Calculated properties

La2CuAu2 (space group C2/m)
functional: r2SCAN
formation energy: -0.69 eV per atom

β-CdTeO3
functional: HSE06
formation energy: -1.09 eV per atom
experiment: CdTeO3 (phase not stated): formation enthalpy = -645.6 kJ/mol (crystalline)

V3Zn (space group Pm-3n)
functional: HSE06
formation energy: 0.07 eV per atom

Co5Ag3 (space group P3m1), spins ferromagnetic
functional: r2SCAN
formation energy: 0.28 eV per atom

Mg3Ga2N4 (space group C2/c)
functional: r2SCAN
formation energy: -0.46 eV per atom

InB3Sb4 (space group Cm)
functional: MACE-MPA-0 (machine-learned potential)
formation energy: 0.41 eV per atom

La2MnInSe5 (space group Cmc21)
functional: r2SCAN+rVV10
formation energy: -1.59 eV per atom

Sn5O(PO4)6 (space group R-3)
functional: r2SCAN
formation energy: -2.12 eV per atom

ordered Cs2Ba0.5Ca0.5Cl2I0.5Br1.5 (space group Amm2)
functional: PBEsol
formation energy: -2.14 eV per atom

Ca3Ta2O8 (space group I41/a)
functional: r2SCAN
formation energy: -3.31 eV per atom

VWO4 (space group Pmn21), 2 + 2 superlattice
functional: HSE06
remark: doubtful: it includes the strain energy of another functional's geometry
formation energy: -2.13 eV per atom

RuMo2Se4 (space group P-1)
functional: r2SCAN
formation energy: -0.67 eV per atom